[r2SCAN meta-GGA] LaMgPtZn2 in Imm2: elastic constant C44 = 37.6 GPa, elastic constant C55 = 34.7 GPa, elastic constant C66 = 26.4 GPa
[r²SCAN+U] olivine-type LiCoAsO4: maximum spin moment within an atomic sphere = 2.61 μ_B, energy of the lowest competing magnetic order relative to the lowest altermagnetic order = -3.0 meV per magnetic atom
[r²SCAN+rVV10] Ba4TeSe3 in Pmmm: bulk elastic modulus = 38 GPa
[r2SCAN meta-GGA] Y3Mg3ZnAl2 in P-62m: atomic volume = 23 Å^3/atom
[r2SCAN meta-GGA] Ag3Al(11-20) surface in P-6m2, film 8.7 angstroms in thickness: surface energy γ = 1.1 J/m²
[r2SCAN meta-GGA] Si2Se3O in C2: ε_s = 7
[DFT (PBEsol)] Al6P5As in P3m1: atomic volume = 21 Å^3/atom
[r2SCAN meta-GGA] NaRuO2F2 in P2_1/c: net magnetic moment μ = 0.0 μB per atom
[r²SCAN + SOC] TaCoSi in Pnma, p-type conduction (remark: The undoped crystal's own electrons and holes change the coefficient by 10 μV/K or more up to 10²¹ per cm³ at 300 K, up to 10²¹ at 600 K and up to 10²¹ at 900 K, and the second set's often at heavier doping and lower temperature too. Those values, of which some even have their sign reversed, hang on the overlap, and on giving electrons and holes the same relaxation time. HSE06 gives these bands no gap): maximum power factor per unit relaxation time (PF/τ) at 300 K = 0.96 ×10¹⁰ W/(m K² s), maximum power factor per unit relaxation time (PF/τ) at 600 K = 0.64 ×10¹⁰ W/(m K² s), maximum power factor per unit relaxation time (PF/τ) at 900 K = 0.21 ×10¹⁰ W/(m K² s)
[r2SCAN meta-GGA] Cu3AuF8 in P-1: effective mass of electrons = 18.00 m_0
[r2SCAN meta-GGA] MgCo6Ga5 in Immm: Drude plasma frequency = 3.71 eV, root-mean-square Fermi velocity = 5.03 ×10⁵ m/s, ρλ = 18.7 ×10⁻¹⁶ Ω m², minimum unscreened plasma frequency = 3.41 eV, largest principal plasma frequency = 3.90 eV, resistivity–mean free path product along the best axis = 17.4 ×10⁻¹⁶ Ω m²
[HSE06 hybrid DFT] rhombohedral Bi2Se3(0001) surface, Se termination above Bi, from the bulk band edges: VBM depth below vacuum = 5.9 eV